First-principles data

* TaTi$_4$S$_6$Se$_4$ (P3m1): rev-vdW-DF2 density of states N(E) averaged over approximately E$_F$ ± 0.4 eV 0.369 states/eV per atom
* RuZn$_4$ (I4/m), Al dopant on a Zn site, site fraction 1/20: HSE density of states N(E) averaged over approximately E$_F$ ± 0.4 eV 0.227 states/eV per atom